Task: estimate the PBEsol result for cubic ZrAgZn2 (Fm-3m).
Answer: unit cell volume (16 atoms) 259.5 Å³ and volume per atom 16.22 Å³

Task: estimate the r2SCAN result for monoclinic Hf2ZrC2 (C2/m).
Answer: conventional cell volume (20 atoms) 303.8 Å³

Q: What does r2SCAN+rVV10 give for monoclinic Co2Ir (Cm)?
A: The unit cell volume is 144.7 Å³ and the number of atoms in the cell is 12.

Task: estimate the r2SCAN result for tetragonal ThPt2Ge2 (I4/mmm).
Answer: unit cell volume 193.5 Å³ and number of atoms in the cell 10

Task: estimate the PBE+D3(BJ) result for hexagonal NbMoN2I2 (P-6m2).
Answer: unit-cell volume (Z = 1) 101.7 Å³ and volume per atom 16.95 Å³

Task: estimate the HSE06 result for tetragonal Rb2PdH2 (I4/mmm).
Answer: unit cell volume (Z = 2) 243.2 Å³ and volume per atom 24.32 Å³

Q: What does PBEsol give for monoclinic Ca2IrZnO6 (C2/m)?
A: The cell volume V is 232.5 Å³ and the number of formula units Z is 2.

Task: estimate the r2SCAN result for tetragonal CaPdF4 (I4/mcm).
Answer: volume of the unit cell (Z = 4) 321.6 Å³